* cubic Y2O3, Ca-on-Y substitution adjacent to a Ge-on-Y substitution: hybrid DFT (HSE06) (remark: some electrons of Ca_Y–Ge_Y(-3) may be the host's own; some electrons of Ca_Y–Ge_Y(-4) may be the host's own) transition level above valence band (-3/-4) 5.55 eV, transition level below conduction band (-3/-4) 0.11 eV
* BaLa2Sc2O7 in No. 136, O monovacancy, Wyckoff position 8j (0.3, 0.3, 0.29): hybrid DFT (HSE06) (remark: further charges may be stable) transition level above valence band (+2/+1) 3.22 eV, transition level below conduction band (+2/+1) 2.11 eV, transition level above valence band (+1/0) 4.11 eV, transition level below conduction band (+1/0) 1.22 eV
* wurtzite GaN in P63mc, P on N's site next to Sc on Ga's site: DFT (r2SCAN) transition level above valence band (+1/0) -0.04 eV
* NbS4 in No. 15, Nb monovacancy: hybrid DFT (HSE06) (remark: further charges may be stable; From another starting structure this defect rearranged the whole cell, so a lower form exists, its energies are upper limits, and its levels may be wrong) transition level above valence band (0/-1) 0.91 eV, transition level below conduction band (0/-1) 0.70 eV, transition level above valence band (-1/-2) 1.45 eV, transition level below conduction band (-1/-2) 0.15 eV
* YWN3 in C2/c, W on N's site, site 8f at 0.13 0.24 0.15: r2SCAN with HSE06 band edges (remark: further charges may be stable) transition level above valence band (-2/-3) 3.37 eV, transition level below conduction band (-2/-3) 0.01 eV
* wurtzite AlN in P63mc, Sc on Al's site: hybrid DFT (HSE06) (remark: at or just beyond a band edge in HSE06) transition level above valence band (0/-1) 5.73 eV, transition level below conduction band (0/-1) -0.14 eV
* Sr6YAl(BO3)6 in No. 148, B monovacancy: r2SCAN with HSE06 band edges transition level above valence band (+2/+1) 0.95 eV, transition level below conduction band (+2/+1) 5.87 eV, transition level above valence band (+1/0) 2.08 eV, transition level below conduction band (+1/0) 4.74 eV, transition level above valence band (0/-1) 2.40 eV, transition level below conduction band (0/-1) 4.42 eV
* α-Sr3(PO4)2 in No. 166, Li-on-Sr substitution, Wyckoff position 6c at (0, 0, 0.21): r2SCAN with HSE06 band edges (remark: further charges may be stable) transition level above valence band (0/-1) 1.38 eV, transition level below conduction band (0/-1) 6.06 eV